Computed values

According to r2SCAN meta-GGA, Cu₂RuSr₃ in P6₃/mcm, hexagonal has a unit-cell volume of 744.7 Å³ and a number of atoms in the cell of 24.
At the PET-OMat-S (machine-learned potential) level, Pt2Ge in P63/mmc shows a unit cell volume (Z = 2) of 96.05 Å³ and a volume per atom of 16.01 Å³.
According to HSE06 hybrid DFT, F₆InTa in Fm-3m, cubic has a volume of the unit cell (Z = 4) of 854.7 Å³.
At the MACE-MPA-0 (machine-learned potential) level, AgAlCr₄S₈ in F-43m, cubic shows a cell volume (56 atoms) of 1040 Å³.